Computed values

[r2SCAN meta-GGA] Gd3Ni6Al2 [No. 229]: volume of the unit cell = 708.4 Å³, number of formula units Z = 4
[DFT (PBEsol)] KNa2Pb2Cl8 [No. 2] (remark: doubtful: it relaxed to a cell whose proportions differ from the given one's by over 8%): volume of the unit cell = 394.6 Å³, number of formula units Z = 1
[r2SCAN meta-GGA] Cs2GeP4O13 [P-1]: volume of the unit cell = 616.4 Å³, number of atoms in the cell = 40
[r2SCAN meta-GGA] Ru3Ni2Cu [No. 5]: volume of the unit cell (12 atoms) = 147.1 Å³
[r2SCAN meta-GGA] Zr3IrN [No. 63]: volume of the unit cell (Z = 4) = 338.8 Å³, volume per atom = 16.94 Å³
[SevenNet-0+D3(BJ) (machine-learned potential)] HfSn3S3Se5 [No. 156]: volume of the unit cell = 285.7 Å³, number of formula units Z = 1
[DFT (PBE)] TiZrC2 [No. 123]: volume of the unit cell (4 atoms) = 46.91 Å³
[r2SCAN+U+rVV10] LiMnInI4 [No. 11]: volume of the unit cell = 509.9 Å³, number of atoms in the cell = 14
[r2SCAN meta-GGA] TaNb2O5 [No. 1]: volume of the unit cell = 1034 Å³, number of atoms in the cell = 80
[DFT (PBE)] baddeleyite-type NbON [No. 14]: volume of the unit cell (Z = 4) = 130.4 Å³, volume per atom = 10.87 Å³
[r2SCAN meta-GGA] Ti5VC3 [C2/m]: volume of the unit cell (36 atoms) = 458.6 Å³
[PET-OMAD-S (machine-learned potential)] delafossite CuInO2: volume of the unit cell (hexagonal axes) = 163.8 Å³, number of formula units Z = 3
[r2SCAN+rVV10] Ga2TeF4 [No. 14]: volume of the unit cell = 897.7 Å³, number of formula units Z = 8
[MACE-MPA-0 (machine-learned potential)] ZrHgS2 [No. 15] (remark: doubtful): volume of the unit cell = 437.4 Å³, number of formula units Z = 4
[vdW-DF3-opt2] Ga2S2Se [No. 109]: volume of the unit cell = 489.1 Å³, number of formula units Z = 4
[PET-MAD-S 1.6 (machine-learned potential)] GaF3 [No. 167]: volume of the unit cell (hexagonal axes) = 274.7 Å³, number of atoms in the cell = 24
[PET-MAD-S 1.6 (machine-learned potential)] AuLi [No. 198]: volume of the unit cell = 123.6 Å³, number of formula units Z = 4
[r2SCAN meta-GGA] LiNb3O8 [No. 14]: volume of the unit cell (Z = 4) = 551.0 Å³, volume per atom = 11.48 Å³
[r2SCAN meta-GGA] Cd2FeSbO6 [No. 14]: volume of the unit cell (Z = 2) = 229.2 Å³
[r2SCAN meta-GGA] PrRuSi [No. 129]: volume of the unit cell (Z = 2) = 125.7 Å³
[DFT (PBEsol)] ZrGeSi4N8 [No. 6]: volume of the unit cell (14 atoms) = 164.9 Å³
[PET-OMat-S (machine-learned potential)] cubic perovskite SrTiO3: volume of the unit cell = 61.29 Å³, number of atoms in the cell = 5
[r2SCAN meta-GGA] La5Al4 [C2/m]: volume of the unit cell (Z = 2) = 509.9 Å³, volume per atom = 28.33 Å³
[r2SCAN meta-GGA] LiLuPt3Be13 [No. 156]: volume of the unit cell (Z = 1) = 180.5 Å³
[r2SCAN+rVV10] C14H18Br4GeN2 [No. 64]: volume of the unit cell = 1725 Å³, number of atoms in the cell = 156
[DFT-LDA] lonsdaleite (C) [No. 194]: volume of the unit cell (4 atoms) = 22.56 Å³
[rev-vdW-DF2] Ga2ICl7 [No. 5]: volume of the unit cell = 603.0 Å³, number of formula units Z = 2
[r2SCAN meta-GGA] YbAu2 [I4/mmm] (remark: doubtful): volume of the unit cell (6 atoms) = 124.9 Å³
[r2SCAN meta-GGA] La2Cm4O9 [No. 157]: volume of the unit cell = 232.1 Å³, number of atoms in the cell = 15, volume per atom = 15.47 Å³
[PET-MAD-S 1.6 (machine-learned potential)] Hg3S2Se [Imm2]: volume of the unit cell = 327.6 Å³, number of atoms in the cell = 12
[DFT (PBEsol)] GeSi4 [No. 166]: volume of the unit cell (hexagonal axes) = 615.7 Å³, number of formula units Z = 6
[MACE-MPA-0 (machine-learned potential)] Y2TaNbO8 [No. 5]: volume of the unit cell = 306.1 Å³, number of formula units Z = 2